{"compound": "CuSe", "space_group": "Pmmn", "method": "DFT (LDA)", "lowest ω_opt(Γ) (< 0 if imaginary) [cm⁻¹]": 59.65}
{"compound": "Ni2ZnGa", "space_group": "No. 123", "method": "DFT-r2SCAN", "colour parameter L*": 76, "colour parameter a*": 5, "CIELAB yellow-blue coordinate b*": 7, "CIE 1976 a,b chroma": 8}
{"compound": "CaGa4O7", "space_group": "C2/c", "system": "S substituting for O (site 1 of 4), 1 in 14", "method": "DD-r2SCANH", "calculated largest gap near EF [eV]": 4.780, "calculated ε(lowest unoccupied) − ε(highest occupied) [eV]": 4.780}
{"compound": "Sc7Ru2Te2", "space_group": "No. 44", "method": "DFT-PBEsol", "V/N [Å³ per atom]": 21}
{"compound": "W7Ge3", "space_group": "No. 123", "method": "DFT-r2SCAN", "enthalpy of formation [eV/atom]": 0.1}
{"compound": "MgCu6Al6", "space_group": "Immm", "method": "DFT-r2SCAN", "unscreened Drude plasma energy [eV]": 5.30, "smallest eigenvalue of the unscreened plasma frequency tensor [eV]": 5.05, "lowest plasmon excitation energy [eV]": 15.74, "plasmonic figure of merit −ε′/ε″ at 633 nm": 0.25, "solar absorptivity of the opaque material [%]": 29, "visible transmittance T_vis at a film thickness of 10 nm [%]": 15}
{"compound": "BaCaRhIn2", "space_group": "No. 123", "method": "DFT-r2SCAN", "Fermi-level density of states [per eV per atom]": 0.65}
{"compound": "Na3Sr2EuBiP2", "space_group": "Amm2", "method": "r2SCAN+rVV10", "Eu NQCC (absolute value) [MHz]": 307, "Eu NQR frequency ν_NQR (highest line) [MHz]": 91.9, "Bi-site Vzz [×10²¹ V/m²]": -31.4, "Bi quadrupolar asymmetry parameter ηQ": 0.08, "Bi NQCC (absolute value) [MHz]": 321, "Bi NQR frequency ν_NQR (highest line) [MHz]": 53.4}
{"compound": "Sc3Ru2Au", "space_group": "No. 123", "method": "DFT-HSE06", "V/N [Å³ per atom]": 17}
{"compound": "K2Pb(OH)6", "space_group": "R-3", "system": "Ba on K's site, in equilibrium with the phases into which the crystal would decompose", "method": "r2SCAN with HSE06 band edges", "E_f(q = +1, EF = E_VBM) [eV]": -2.49, "E_f(q = -1, EF = E_VBM) [eV]": 3.90}
{"compound": "Zr3RuCu2", "space_group": "P4/mmm", "method": "DFT-r2SCAN", "unscreened plasma frequency [eV]": 3.77, "root-mean-square Fermi velocity [×10⁵ m/s]": 4.05, "bulk resistivity × electron mean free path [×10⁻¹⁶ Ω m²]": 15.1, "smallest principal plasma frequency [eV]": 2.55, "ωp,max [eV]": 4.24, "resistivity × MFP along the best axis [×10⁻¹⁶ Ω m²]": 11.7}
{"compound": "Ti4Pd5Al", "space_group": "No. 47", "method": "DFT-r2SCAN", "PDOS(EF) of titanium 3d orbitals per eV per atom of Ti": 1.08, "PDOS(EF) of palladium 4d orbitals per eV per atom of Pd": 0.24, "PDOS(EF) of aluminum 3p orbitals per eV per atom of Al": 0.38}